First-principles data

Within DFT (r2SCAN), Ag is found to have a plasma frequency ω_p of 9.32 eV, a r.m.s. Fermi speed of 15.0 ×10⁵ m/s and a product of resistivity and mean free path of 8.54 ×10⁻¹⁶ Ω m². In experiments on it, the plasma energy is 9.1 eV (Drude model parameter).
SrLa2Pd4As4 (Pmmm) was studied in DFT (r2SCAN), where its plasma frequency ω_p equals 2.25 eV, its r.m.s. Fermi speed equals 3.98 ×10⁵ m/s, its product of resistivity and mean free path equals 44.4 ×10⁻¹⁶ Ω m², its minimum plasma frequency equals 2.06 eV, its largest principal plasma frequency equals 2.36 eV and its ρ_0λ along the best axis equals 35.0 ×10⁻¹⁶ Ω m².
Within DFT (r2SCAN), SrZrPd2 (P4/mmm) is found to have a plasma frequency ω_p of 4.16 eV, a r.m.s. Fermi speed of 5.02 ×10⁵ m/s, a product of resistivity and mean free path of 15.2 ×10⁻¹⁶ Ω m², a minimum plasma frequency of 3.27 eV, a largest principal plasma frequency of 4.54 eV and a ρ_0λ along the best axis of 13.6 ×10⁻¹⁶ Ω m².
Ba₃Ni₇B₂ (R3̄m) was studied in DFT (r2SCAN), where its plasma frequency ω_p equals 2.42 eV, its r.m.s. Fermi speed equals 3.00 ×10⁵ m/s, its product of resistivity and mean free path equals 27.4 ×10⁻¹⁶ Ω m², its minimum plasma frequency equals 2.07 eV, its largest principal plasma frequency equals 3.01 eV and its ρ_0λ along the best axis equals 18.8 ×10⁻¹⁶ Ω m².
RbMnOSe (Pmmn) was studied in DFT (r2SCAN), where its plasma frequency ω_p equals 3.77 eV, its r.m.s. Fermi speed equals 9.89 ×10⁵ m/s, its product of resistivity and mean free path equals 37.3 ×10⁻¹⁶ Ω m², its minimum plasma frequency equals 0.13 eV, its largest principal plasma frequency equals 6.21 eV and its ρ_0λ along the best axis equals 15.3 ×10⁻¹⁶ Ω m².
Ca₁₂Ni₆Ga (Im3̄) was studied in DFT (r2SCAN), where its plasma frequency ω_p equals 2.27 eV, its r.m.s. Fermi speed equals 3.33 ×10⁵ m/s, its product of resistivity and mean free path equals 32.8 ×10⁻¹⁶ Ω m² and its transport spin polarization equals -42 %.
SrAg2SnSi (I4mm) was studied in DFT (r2SCAN), where its plasma frequency ω_p equals 5.34 eV, its r.m.s. Fermi speed equals 9.14 ×10⁵ m/s, its product of resistivity and mean free path equals 16.0 ×10⁻¹⁶ Ω m², its minimum plasma frequency equals 4.90 eV, its largest principal plasma frequency equals 6.12 eV and its ρ_0λ along the best axis equals 12.6 ×10⁻¹⁶ Ω m².
Within DFT (r2SCAN), Ba₂AuSi (Cmcm) is found to have a plasma frequency ω_p of 2.99 eV, a r.m.s. Fermi speed of 4.44 ×10⁵ m/s, a product of resistivity and mean free path of 26.1 ×10⁻¹⁶ Ω m², a minimum plasma frequency of 0.75 eV, a largest principal plasma frequency of 3.84 eV and a ρ_0λ along the best axis of 17.4 ×10⁻¹⁶ Ω m².
CaAg4Ge2 (Cmmm) was studied in DFT (r2SCAN), where its plasma frequency ω_p equals 5.86 eV, its r.m.s. Fermi speed equals 9.26 ×10⁵ m/s, its product of resistivity and mean free path equals 13.7 ×10⁻¹⁶ Ω m², its minimum plasma frequency equals 5.09 eV, its largest principal plasma frequency equals 6.94 eV and its ρ_0λ along the best axis equals 10.5 ×10⁻¹⁶ Ω m².
Within DFT (r2SCAN), SrNiGe₂ (Cmcm) is found to have a plasma frequency ω_p of 4.49 eV, a r.m.s. Fermi speed of 5.41 ×10⁵ m/s, a product of resistivity and mean free path of 14.0 ×10⁻¹⁶ Ω m², a minimum plasma frequency of 3.18 eV, a largest principal plasma frequency of 5.41 eV and a ρ_0λ along the best axis of 9.82 ×10⁻¹⁶ Ω m².
Within DFT (r2SCAN), NaAu₂Ga₄ (Pnma) is found to have a plasma frequency ω_p of 4.17 eV, a r.m.s. Fermi speed of 7.22 ×10⁵ m/s, a product of resistivity and mean free path of 21.5 ×10⁻¹⁶ Ω m², a minimum plasma frequency of 3.35 eV, a largest principal plasma frequency of 5.19 eV and a ρ_0λ along the best axis of 14.4 ×10⁻¹⁶ Ω m².
Within DFT (r2SCAN), Ba2LaRh9 (R-3m) is found to have a plasma frequency ω_p of 3.25 eV, a r.m.s. Fermi speed of 2.92 ×10⁵ m/s, a product of resistivity and mean free path of 15.3 ×10⁻¹⁶ Ω m², a minimum plasma frequency of 2.12 eV, a largest principal plasma frequency of 3.69 eV and a ρ_0λ along the best axis of 12.5 ×10⁻¹⁶ Ω m².
Ti₄Bi₂P (I4/mcm) was studied in DFT (r2SCAN), where its plasma frequency ω_p equals 2.26 eV, its r.m.s. Fermi speed equals 2.21 ×10⁵ m/s, its product of resistivity and mean free path equals 23.5 ×10⁻¹⁶ Ω m², its minimum plasma frequency equals 1.92 eV, its largest principal plasma frequency equals 2.81 eV and its ρ_0λ along the best axis equals 16.0 ×10⁻¹⁶ Ω m².
Within DFT (r2SCAN), Pd₈TeSe₂ (C2/m) is found to have a plasma frequency ω_p of 3.31 eV, a r.m.s. Fermi speed of 3.59 ×10⁵ m/s, a product of resistivity and mean free path of 17.4 ×10⁻¹⁶ Ω m², a minimum plasma frequency of 3.00 eV, a largest principal plasma frequency of 3.77 eV and a ρ_0λ along the best axis of 14.6 ×10⁻¹⁶ Ω m².
Within DFT (r2SCAN), PtIn₅ (I4/mcm) is found to have a plasma frequency ω_p of 4.31 eV, a r.m.s. Fermi speed of 9.51 ×10⁵ m/s, a product of resistivity and mean free path of 26.7 ×10⁻¹⁶ Ω m², a minimum plasma frequency of 3.31 eV, a largest principal plasma frequency of 5.83 eV and a ρ_0λ along the best axis of 16.0 ×10⁻¹⁶ Ω m².
InTi₃S₆ (P3̄m1) was studied in r2SCAN+rVV10, where its plasma frequency ω_p equals 2.63 eV, its r.m.s. Fermi speed equals 4.17 ×10⁵ m/s, its product of resistivity and mean free path equals 32.7 ×10⁻¹⁶ Ω m², its minimum plasma frequency equals 0.58 eV, its largest principal plasma frequency equals 3.19 eV and its ρ_0λ along the best axis equals 22.4 ×10⁻¹⁶ Ω m².
Pd3SbO8 (R-3m) was studied in DFT (r2SCAN), where its plasma frequency ω_p equals 1.63 eV, its r.m.s. Fermi speed equals 2.22 ×10⁵ m/s, its product of resistivity and mean free path equals 43.8 ×10⁻¹⁶ Ω m², its minimum plasma frequency equals 1.29 eV, its largest principal plasma frequency equals 2.16 eV and its ρ_0λ along the best axis equals 26.7 ×10⁻¹⁶ Ω m².
LaNiC (P1̄) was studied in DFT (r2SCAN), where its plasma frequency ω_p equals 3.44 eV, its r.m.s. Fermi speed equals 3.81 ×10⁵ m/s, its product of resistivity and mean free path equals 17.1 ×10⁻¹⁶ Ω m², its minimum plasma frequency equals 2.93 eV, its largest principal plasma frequency equals 3.93 eV and its ρ_0λ along the best axis equals 13.9 ×10⁻¹⁶ Ω m².
CaPdZnAl (R3m) was studied in DFT (r2SCAN), where its plasma frequency ω_p equals 5.92 eV, its r.m.s. Fermi speed equals 7.83 ×10⁵ m/s, its product of resistivity and mean free path equals 11.9 ×10⁻¹⁶ Ω m², its minimum plasma frequency equals 3.36 eV, its largest principal plasma frequency equals 6.85 eV and its ρ_0λ along the best axis equals 9.27 ×10⁻¹⁶ Ω m².
Within r2SCAN+rVV10, Y6BiSb2Se3 (C2/m) is found to have a plasma frequency ω_p of 3.90 eV, a r.m.s. Fermi speed of 6.37 ×10⁵ m/s, a product of resistivity and mean free path of 21.4 ×10⁻¹⁶ Ω m², a minimum plasma frequency of 3.71 eV, a largest principal plasma frequency of 4.17 eV and a ρ_0λ along the best axis of 19.2 ×10⁻¹⁶ Ω m².
Ba₃YNb₂O₉ (P3̄m1) was studied in DFT (r2SCAN), where its plasma frequency ω_p equals 1.96 eV, its r.m.s. Fermi speed equals 3.71 ×10⁵ m/s, its product of resistivity and mean free path equals 48.2 ×10⁻¹⁶ Ω m², its minimum plasma frequency equals 0.71 eV, its largest principal plasma frequency equals 2.35 eV and its ρ_0λ along the best axis equals 33.7 ×10⁻¹⁶ Ω m².
KTl₂RuBr₈ (P2/m) was studied in r2SCAN+rVV10, where its plasma frequency ω_p equals 1.46 eV, its r.m.s. Fermi speed equals 2.02 ×10⁵ m/s, its product of resistivity and mean free path equals 49.3 ×10⁻¹⁶ Ω m², its minimum plasma frequency equals 1.22 eV, its largest principal plasma frequency equals 1.86 eV and its ρ_0λ along the best axis equals 32.6 ×10⁻¹⁶ Ω m².
Within DFT (r2SCAN), Ca2ScPd2 (P4/mbm) is found to have a plasma frequency ω_p of 2.83 eV, a r.m.s. Fermi speed of 3.26 ×10⁵ m/s, a product of resistivity and mean free path of 21.5 ×10⁻¹⁶ Ω m², a minimum plasma frequency of 2.71 eV, a largest principal plasma frequency of 3.06 eV and a ρ_0λ along the best axis of 19.0 ×10⁻¹⁶ Ω m².
Within DFT (r2SCAN), LaHfCuAs₃ (P2₁/m) is found to have a plasma frequency ω_p of 2.42 eV, a r.m.s. Fermi speed of 3.69 ×10⁵ m/s, a product of resistivity and mean free path of 33.2 ×10⁻¹⁶ Ω m², a minimum plasma frequency of 1.76 eV, a largest principal plasma frequency of 3.03 eV and a ρ_0λ along the best axis of 20.7 ×10⁻¹⁶ Ω m².
Y₂BiWO₈ (Cmmm) was studied in DFT (r2SCAN), where its plasma frequency ω_p equals 2.45 eV, its r.m.s. Fermi speed equals 4.46 ×10⁵ m/s, its product of resistivity and mean free path equals 40.2 ×10⁻¹⁶ Ω m², its minimum plasma frequency equals 0.17 eV, its largest principal plasma frequency equals 3.56 eV and its ρ_0λ along the best axis equals 19.7 ×10⁻¹⁶ Ω m².
Zr₃CSe₃ (P2₁/m) was studied in DFT (r2SCAN), where its plasma frequency ω_p equals 2.12 eV, its r.m.s. Fermi speed equals 3.92 ×10⁵ m/s, its product of resistivity and mean free path equals 47.2 ×10⁻¹⁶ Ω m², its minimum plasma frequency equals 0.63 eV, its largest principal plasma frequency equals 3.47 eV and its ρ_0λ along the best axis equals 18.3 ×10⁻¹⁶ Ω m².
Within DFT (r2SCAN), ScTi₅In₂ (Amm2) is found to have a plasma frequency ω_p of 2.15 eV, a r.m.s. Fermi speed of 2.38 ×10⁵ m/s, a product of resistivity and mean free path of 27.4 ×10⁻¹⁶ Ω m², a minimum plasma frequency of 1.94 eV, a largest principal plasma frequency of 2.27 eV and a ρ_0λ along the best axis of 25.2 ×10⁻¹⁶ Ω m².
Nb₅Rh₆Cu (Immm) was studied in DFT (r2SCAN), where its plasma frequency ω_p equals 3.16 eV, its r.m.s. Fermi speed equals 2.91 ×10⁵ m/s, its product of resistivity and mean free path equals 16.3 ×10⁻¹⁶ Ω m², its minimum plasma frequency equals 2.50 eV, its largest principal plasma frequency equals 3.70 eV and its ρ_0λ along the best axis equals 12.9 ×10⁻¹⁶ Ω m².
Sc₄GeAs₂Se (P2/m) was studied in DFT (r2SCAN), where its plasma frequency ω_p equals 2.28 eV, its r.m.s. Fermi speed equals 5.22 ×10⁵ m/s, its product of resistivity and mean free path equals 53.3 ×10⁻¹⁶ Ω m², its minimum plasma frequency equals 2.02 eV, its largest principal plasma frequency equals 2.60 eV and its ρ_0λ along the best axis equals 46.7 ×10⁻¹⁶ Ω m².
Cu₅GaAl₂ (I4/mmm) was studied in DFT (r2SCAN), where its plasma frequency ω_p equals 7.25 eV, its r.m.s. Fermi speed equals 10.9 ×10⁵ m/s, its product of resistivity and mean free path equals 10.7 ×10⁻¹⁶ Ω m², its minimum plasma frequency equals 6.76 eV, its largest principal plasma frequency equals 7.49 eV and its ρ_0λ along the best axis equals 10.3 ×10⁻¹⁶ Ω m².
Within DFT (r2SCAN), Y₃FeC₄ (Immm) is found to have a plasma frequency ω_p of 1.95 eV, a r.m.s. Fermi speed of 2.64 ×10⁵ m/s, a product of resistivity and mean free path of 40.0 ×10⁻¹⁶ Ω m², a minimum plasma frequency of 1.61 eV, a largest principal plasma frequency of 2.45 eV and a ρ_0λ along the best axis of 26.3 ×10⁻¹⁶ Ω m².
Ca₃Ni₄Al₇ (C2/m) was studied in DFT (r2SCAN), where its plasma frequency ω_p equals 3.61 eV, its r.m.s. Fermi speed equals 4.49 ×10⁵ m/s, its product of resistivity and mean free path equals 18.3 ×10⁻¹⁶ Ω m², its minimum plasma frequency equals 2.24 eV, its largest principal plasma frequency equals 4.68 eV and its ρ_0λ along the best axis equals 11.4 ×10⁻¹⁶ Ω m².